DFT results

Formula, Symmetry, Functional, ρλ along the worst axis [×10⁻¹⁶ Ω m²]
Ru5Ta3, "Cmmm, #65", r²SCAN, 15.5